First-principles data

crystal	symmetry	system	theory	work function [eV]
TmTe5	Cmcm	(041) surface	r2SCAN+rVV10	4.98